DFT results

In2 S1 Sn1 (space group I-42d, No. 122) by r²SCAN -> cell volume V 494.1 Å³, number of formula units Z 4
TiAu2Cd (space group Fm-3m) by r²SCAN -> unit cell volume 283.1 Å³, number of formula units Z 4
TiVGe2 (space group Pmmm) by GGA-PBEsol -> unit cell volume 59.06 Å³, number of formula units Z 1
Co3 Fe1 Sc4 (space group P4/mmm, No. 123) by GGA-PBEsol -> cell volume V (Z = 1) 115.9 Å³
Zr6SiSb2 (space group P-62m) by r²SCAN -> unit cell volume 195.6 Å³, number of formula units Z 1, volume per atom 21.74 Å³
As1 Sc4 Se2 (space group Cmcm, No. 63) by r²SCAN -> unit cell volume (Z = 4) 587.4 Å³, volume per atom 20.98 Å³
wurtzite zinc monoselenide by LDA -> unit cell volume 89.23 Å³, number of formula units Z 2
Ga3 In2 Na5 O10 (space group C2/m, No. 12) by r²SCAN -> volume of the conventional unit cell 443.2 Å³, number of formula units Z 2
L21 AuAgZn2 by optB88-vdW -> conventional cell volume 260.1 Å³, number of formula units Z 4
Pb4 Se8 Ta5 Te2 (space group R3m, No. 160) by r2SCAN+rVV10 -> unit cell volume (hexagonal axes) 1408 Å³, number of atoms in the cell 57
Sr2(BH4)I3 (space group P3m1) by r²SCAN -> volume of the unit cell 260.2 Å³, number of formula units Z 1
In1 Rh4 Se8 (space group F-43m, No. 216) by r²SCAN -> cell volume (52 atoms) 1192 Å³
KAlAs2 (space group Fmmm) by r2SCAN+rVV10 -> unit-cell volume (32 atoms) 867.8 Å³, volume per atom 27.12 Å³
Ti1 V2 (space group I4/mmm, No. 139) by GGA-PBEsol -> volume of the unit cell 85.02 Å³, number of formula units Z 2, volume per atom 14.17 Å³
Al3 As5 In2 (space group I-4m2, No. 119) by r²SCAN -> unit-cell volume (20 atoms) 499.0 Å³
Au1 O1 (space group C2/m, No. 12) by r2SCAN+rVV10 -> cell volume V 119.3 Å³, number of atoms in the cell 8